Computed values

Formula & Symmetry & Theory & Result \\
\hline
FeNi$_{4}$Zn$_{5}$ & P4/mmm & r2SCAN & field gradient Vzz (Fe) 5.83 ×10²¹ V/m²; field gradient's asymmetry (Fe) 0.00 \\
calcium hexaaluminate (CaAl$_{12}$O$_{19}$) & P6$_{3}$mc & r2SCAN & field gradient Vzz (Ca) -0.83 ×10²¹ V/m²; field gradient's asymmetry (Ca) 0.00; quadrupole coupling size (Ca) 0.822 MHz; highest NQR line (Ca) 0.176 MHz \\
BeInF$_{3}$ & Pnma & r2SCAN & field gradient Vzz (Be) -0.39 ×10²¹ V/m²; field gradient's asymmetry (Be) 0.64; quadrupole coupling size (Be) 0.503 MHz; highest NQR line (Be) 0.268 MHz; field gradient Vzz (In) 2.88 ×10²¹ V/m²; field gradient's asymmetry (In) 0.94 \\
MgCl2·12H2O & P21/c & r²SCAN+rVV10 & field gradient Vzz (Mg) -0.22 ×10²¹ V/m²; field gradient's asymmetry (Mg) 0.70; quadrupole coupling size (Mg) 1.04 MHz; highest NQR line (Mg) 0.290 MHz; field gradient Vzz (Cl) -1.20 ×10²¹ V/m²; field gradient's asymmetry (Cl) 0.91 \\
K$_{3}$InF$_{6}$ & Pn$\bar{3}$ & r2SCAN & field gradient Vzz (In) -0.58 ×10²¹ V/m²; field gradient's asymmetry (In) 0.00; quadrupole coupling size (In) 10.8 MHz; highest NQR line (In) 1.80 MHz; field gradient Vzz (F) 6.46 ×10²¹ V/m²; field gradient's asymmetry (F) 0.15 \\
TlAg$_{2}$InCl$_{6}$ & R3 & r²SCAN+rVV10 & field gradient Vzz (Tl) 3.93 ×10²¹ V/m²; field gradient's asymmetry (Tl) 0.00; field gradient Vzz (In) -0.35 ×10²¹ V/m²; field gradient's asymmetry (In) 0.00; quadrupole coupling size (In) 6.51 MHz; highest NQR line (In) 1.09 MHz \\
Mn$_{2}$AsTe & P$\bar{6}$m2 & r2SCAN & field gradient Vzz (Mn) -0.80 ×10²¹ V/m²; field gradient's asymmetry (Mn) 0.55; quadrupole coupling size (Mn) 6.37 MHz; highest NQR line (Mn) 1.82 MHz; field gradient Vzz (As) -3.43 ×10²¹ V/m²; field gradient's asymmetry (As) 0.04 \\
Na3Ba3SbAs2 & P-62m & r²SCAN+rVV10 & field gradient Vzz (Na) -0.37 ×10²¹ V/m²; field gradient's asymmetry (Na) 0.21; quadrupole coupling size (Na) 0.919 MHz; highest NQR line (Na) 0.463 MHz; field gradient Vzz (Ba) 11.4 ×10²¹ V/m²; field gradient's asymmetry (Ba) 0.10 \\
Y$_{6}$IrGe$_{2}$ & P$\bar{6}$2m & r2SCAN & field gradient Vzz (Ge) 1.81 ×10²¹ V/m²; field gradient's asymmetry (Ge) 0.00; quadrupole coupling size (Ge) 8.59 MHz; highest NQR line (Ge) 1.43 MHz \\
Ac$_{2}$ZnSnO$_{6}$ & P2$_{1}$/c & r2SCAN & field gradient Vzz (Zn) -0.31 ×10²¹ V/m²; field gradient's asymmetry (Zn) 0.47; quadrupole coupling size (Zn) 0.905 MHz; highest NQR line (Zn) 0.261 MHz; field gradient Vzz (Ac) -24.0 ×10²¹ V/m²; field gradient's asymmetry (Ac) 0.31 \\
KHo$_{2}$CuSe$_{4}$ & Cmcm & r²SCAN+rVV10 & field gradient Vzz (K) 0.69 ×10²¹ V/m²; field gradient's asymmetry (K) 0.10; quadrupole coupling size (K) 1.01 MHz; highest NQR line (K) 0.505 MHz; field gradient Vzz (Cu) 2.64 ×10²¹ V/m²; field gradient's asymmetry (Cu) 0.85 \\
Rb$_{3}$Hg$_{2}$NiCl$_{9}$ & P$\bar{3}$m1 & r²SCAN+U+rVV10 & field gradient Vzz (Ni) 0.072 ×10²¹ V/m²; quadrupole coupling size (Ni) 0.281 MHz; highest NQR line (Ni) 0.162 MHz \\
CoGe$_{13}$Si$_{17}$P & P1 & r2SCAN & field gradient Vzz (Co) 4.55 ×10²¹ V/m²; field gradient's asymmetry (Co) 0.54; quadrupole coupling size (Co) 46.2 MHz; highest NQR line (Co) 9.59 MHz; field gradient Vzz (P) -6.28 ×10²¹ V/m²; field gradient's asymmetry (P) 0.19 \\
SrAgGa & P6$_{3}$/mmc & r2SCAN & field gradient Vzz (Sr) -1.76 ×10²¹ V/m²; field gradient's asymmetry (Sr) 0.00; quadrupole coupling size (Sr) 13.0 MHz; highest NQR line (Sr) 2.17 MHz; field gradient Vzz (Ag) 11.3 ×10²¹ V/m²; field gradient's asymmetry (Ag) 0.00 \\
Ti$_{2}$FeP & P2$_{1}$/m & r2SCAN & field gradient Vzz (Fe) 3.99 ×10²¹ V/m²; field gradient's asymmetry (Fe) 0.60; field gradient Vzz (P) 1.27 ×10²¹ V/m²; field gradient's asymmetry (P) 0.80 \\
CaScNi$_{2}$P$_{2}$ & P$\bar{3}$m1 & r2SCAN & field gradient Vzz (Ca) -1.19 ×10²¹ V/m²; field gradient's asymmetry (Ca) 0.00; quadrupole coupling size (Ca) 1.18 MHz; highest NQR line (Ca) 0.253 MHz; field gradient Vzz (Sc) -0.79 ×10²¹ V/m²; field gradient's asymmetry (Sc) 0.00 \\